First-principles data

At the DD-RSH-CAM level, Ge substituting for P (Ge_P) in BaP₃ (space group C2/m) (on the 4i (0.41, 0, 0.02) site) shows an ε(+/0) − Ev of 0.10 eV, an Ec − ε(+/0) of 1.10 eV, an ε(0/-) − Ev of 0.47 eV and an Ec − ε(0/-) of 0.72 eV.
At the DFT-HSE06 level, Br substituting for Se (Br_Se) in Tl₃VSe₄ (space group I-43m) (remark: further charges may be stable) shows an ε(+/0) − Ev of 1.15 eV and an Ec − ε(+/0) of 1.15 eV.
According to r2SCAN+rVV10 with HSE06 band edges, a Se-on-Si antisite defect (Se_Si) in AgAlSiSe₄ (space group I-4) (remark: further charges may be stable) has an ε(0/-) − Ev of 1.64 eV, an Ec − ε(0/-) of 1.30 eV, an ε(-/2-) − Ev of 2.12 eV, an Ec − ε(-/2-) of 0.81 eV, an ε(2-/3-) − Ev of 2.88 eV and an Ec − ε(2-/3-) of 0.05 eV.
At the DD-RSH-CAM level, the O vacancy (V_O) in ordered Ba₀.₂₅Sr₀.₇₅O (space group Cmmm) (Wyckoff position 4h (0.26, 0, 0.5)) (remark: further charges may be stable) shows an ε(2+/+) − Ev of 3.28 eV, an Ec − ε(2+/+) of 2.36 eV, an ε(+/0) − Ev of 4.84 eV and an Ec − ε(+/0) of 0.80 eV.
At the DFT-HSE06 level, O on N's site in Ti3O3N2 (space group Cm) (site 2a at 0.82 0 0.06) (remark: further charges may be stable) shows an ε(+/0) − Ev of 2.77 eV and an Ec − ε(+/0) of 0.21 eV.
According to r2SCAN with HSE06 band edges, the O vacancy (V_O) in Rb₄ThMo₄O₁₆ (space group C2/c) (at (0.18, 0.29, 0.08), Wyckoff 8f) (remark: further charges may be stable) has an ε(2+/+) − Ev of 3.10 eV, an Ec − ε(2+/+) of 2.04 eV and an ε(+/0) − Ev of 4.14 eV.
At the r2SCAN with HSE06 band edges level, a Ta-on-Li antisite defect (Ta_Li) in β-trilithium tantalate (at (0.04, 0.1, 0.13), Wyckoff 8f) (remark: further charges may be stable) shows an ε(3-/4-) − Ev of 5.85 eV.
According to r2SCAN with HSE06 band edges, interstitial As (Asᵢ) in aluminium nitride has an ε(3+/2+) − Ev of 2.00 eV, an Ec − ε(3+/2+) of 3.60 eV, an ε(0/-) − Ev of 3.53 eV and an Ec − ε(0/-) of 2.07 eV.